First-principles data

| crystal | symmetry | method | superconducting temperature at other mu star (0.10) [K] | superconducting temperature at other mu star (0.16) [K] |
|---|---|---|---|---|
| Zr4N5 | C2/m | r²SCAN | 11 | 5.4 |